Simulation summary

Q: What does r²SCAN give for MgMnSn (P4/nmm, No. 129)?
A: The unit cell volume (6 atoms) is 125.6 Å³.

Task: estimate the AM05 result for Li$_{2}$HfCoP$_{2}$ (P-4m2, No. 115).
Answer: unit cell volume (Z = 1) 93.90 Å³ and volume per atom 15.65 Å³

Q: What does GGA-PBEsol give for MgZn5S3Se3 (Pm)?
A: The cell volume V is 255.8 Å³ and the number of formula units Z is 1.

Task: estimate the BEEF-vdW result for Zn$_{3}$GaN$_{4}$ (P-43m, No. 215).
Answer: volume of the conventional unit cell (8 atoms) 98.60 Å³ and volume per atom 12.33 Å³

Q: What does MACE-MPA-0+D3(BJ) (machine-learned potential) give for ordered Sb$_{2}$S$_{1.5}$Se$_{1.5}$ (Pmc2$_{1}$, No. 26)?
A: The conventional cell volume (20 atoms) is 509.7 Å³.

Task: estimate the r²SCAN result for CdEr3N (Pm-3m).
Answer: cell volume (Z = 1) 108.5 Å³

Task: estimate the r²SCAN+D4 result for InTe (R3m, No. 160).
Answer: unit cell volume (hexagonal axes, 12 atoms) 435.9 Å³

Task: estimate the rev-vdW-DF2 result for Ti4CN2 (I-4m2).
Answer: volume of the unit cell 153.7 Å³ and number of formula units Z 2

Q: What does HSE06+D3 give for chernovite-(Y) (YAsO$_{4}$)?
A: The unit cell volume is 307.4 Å³ and the number of atoms in the cell is 24.

Task: estimate the HSE result for MgWMn2B4 (Pmmm).
Answer: cell volume (8 atoms) 75.80 Å³ and volume per atom 9.475 Å³

Task: estimate the MS2 result for SrAu$_{5}$ (P6/mmm, No. 191).
Answer: unit-cell volume 124.1 Å³, number of formula units Z 1 and volume per atom 20.68 Å³

Q: What does r²SCAN give for VCrPt$_{6}$ (P4/mmm, No. 123)?
A: The cell volume is 118.2 Å³ and the number of formula units Z is 1.